Crystal; Symmetry; Method; Magnetic moment [μB/formula unit]
NiVO3; P-1; r2SCAN+U; 0.00